Formula  Symmetry  Case  Theory  Result
AlGeTe  R3̄m  -  r2SCAN+rVV10  theoretical density 4.47 g/cm^3; formation energy ΔE_cp relative to the most competing phases -27 meV atom⁻¹; E_coh 3.77 eV atom⁻¹
Sr₂Au₆GaSi  R3̄m  -  r²SCAN  interband contribution to ε_2 at 0.5 eV 56; interband contribution to ε_2 at 0.75 eV 43; interband contribution to ε_2 at 1 eV 33; interband contribution to ε_2 at 1.25 eV 24; interband contribution to ε_2 at 1.5 eV 21; interband contribution to ε_2 at 2 eV 13
La3ZnAl3Ge2  P-62m  -  r²SCAN  real part of the dielectric constant at a wavelength of 633 nm 3.1; Im(ε) at 633 nm 29
Fe2P-type Pt₂Ge  -  compare: structure  LDA  volume V calculated within the local density approximation (LDA) 14.92 Å3/atom; LDA formation energy -0.368 eV atom⁻¹
MnCu₂Ga  Fm3̄m  starting from the Fm-3m structure  GGA-PBEsol  E_f -0.03 eV atom⁻¹
In₂SnTeO₈  Cmmm  -  r²SCAN  Fröhlich α (electrons) 1.12; polaronic binding energy of a conduction electron 72 meV; polaronic electron mass 0.28 m_e; α_h 3.06; E_bind of the hole polaron 200 meV; hole-polaron mass m_pol 3.2 m_e
YPdAgIn  F4̄3m  -  r²SCAN  In 5s electron count per atom (filled states) 1.2; centre of gravity of the occupied In 5s states with respect to the Fermi energy -5.99 eV; In 5p electron count per atom (filled states) 2.5; centre of gravity of the occupied In 5p states with respect to the Fermi energy -2.48 eV
CsCrSnSe₄  Pm  -  r2SCAN+rVV10  Néel temperature T_N 87 K; T_MF 204 K; Curie–Weiss θ 27 K; bandwidth of spin-wave excitations 58 meV; maximum magnon velocity 15 km/s